DFT results

Within r²SCAN, CaLaPd2Al4 in Amm2 is found to have a single-crystal elastic constant C44 of 20.0 GPa, a single-crystal elastic constant C55 of 33.1 GPa and a single-crystal elastic constant C66 of 67.1 GPa.

Within PET-MAD-S 1.6 (machine-learned potential), YNaGe₂S₄ in P2/m is found to have a lowest Γ-point phonon frequency excluding acoustic modes (imaginary reported as negative) of -87.73 cm⁻¹.

A dilute Bi impurity in Ta₂₄W₇Bi in Fm-3m was studied in r²SCAN, where its dopant solution energy equals 0.99 eV, its dissolution energy per dopant atom at saturation equals 0.99 eV and its dopant relaxation volume equals 8.3 Å^3.

V-phase Ti₄Ni₄Si₇ was studied in r²SCAN, where its net magnetization equals 0.00 μB/atom.

The 237Np Mössbauer resonance in Li₃Ce₂NpS₆ in C2/m was studied in r²SCAN, where its isomeric shift of Np referred to NpAl₂ equals 20 mm/s.

Within r²SCAN, NbCrB4 in P6/mmm is found to have an avg. Bader charge (Nb) of 1.43 e, an avg. Bader charge (Cr) of 1.12 e and an avg. Bader charge (B) of -0.64 e.

a ZrS₂(0001) [P-3m1]/PtS(110) [P4₂/mmc] stack was studied in r²SCAN+rVV10 with HSE06 band edges, where its valence-band offset (film minus the substrate) equals -1.04 eV and its conduction-band offset (film minus the substrate) equals -0.94 eV.

Within r²SCAN + SOC, hole-type charge carriers in NaCuSe in P4/nmm (remark: The undoped crystal's own electrons and holes change the coefficient by 10 μV/K or more up to 10¹⁸ per cm³ at 600 K and up to 10¹⁹ at 900 K, and the second set's often at heavier doping and lower temperature too. Those values, of which some even have their sign reversed, hang on the gap, and on giving electrons and holes the same relaxation time. r2SCAN usually makes a gap too narrow. HSE06 gives these bands a gap of 1.16 eV) is found to have an absolute Seebeck coefficient S(T = 600 K) at doping level N = 1e+18 cm⁻³ of 524 uV/K, an absolute Seebeck coefficient S(T = 600 K) at doping level N = 1e+19 cm⁻³ of 486 uV/K, an absolute Seebeck coefficient S(T = 600 K) at doping level N = 1e+20 cm⁻³ of 297 uV/K and an absolute Seebeck coefficient S(T = 600 K) at doping level N = 1e+21 cm⁻³ of 132 uV/K.